Simulation summary

Pr2CuO4 (Cmce); r²SCAN+U; volume of the conventional unit cell (Z = 4) 374.1 Å³
α-MnS (Fm-3m); MS2; conventional cell volume 136.4 Å³; number of atoms in the cell 8
LiWO2N (Cc); r²SCAN+rVV10; cell volume V 209.8 Å³; number of formula units Z 4
Ho2CoGa3 (P63/mmc); DFT-PBE; volume of the conventional unit cell 217.7 Å³; number of atoms in the cell 12; volume per atom 18.14 Å³
MgAg3 (Pmmm); DFT-PBEsol; volume of the conventional unit cell (4 atoms) 68.38 Å³
HfVSn2S8 (P3m1); r²SCAN+D3(BJ); unit cell volume (Z = 1) 257.4 Å³
Sc2Ir2B (I4/mmm); DFT-r2SCAN; volume of the unit cell 151.3 Å³; number of formula units Z 2; volume per atom 15.13 Å³
Cs2SnP2 (Ibam); DFT-r2SCAN; volume of the unit cell (Z = 4) 755.0 Å³
Ba2NiTeO6 (Fm-3m); SevenNet-l3i5 (machine-learned potential) (remark: not the ground state); conventional cell volume 558.9 Å³; number of atoms in the cell 40
Zn2C (Fm-3m); DFT-PBEsol; cell volume 134.9 Å³; number of atoms in the cell 12; volume per atom 11.24 Å³
In5Al (I4/mcm); DFT-r2SCAN; unit-cell volume (24 atoms) 612.5 Å³
Sc5As4Se (Immm); SevenNet-l3i5 (machine-learned potential); unit cell volume 415.8 Å³; number of formula units Z 2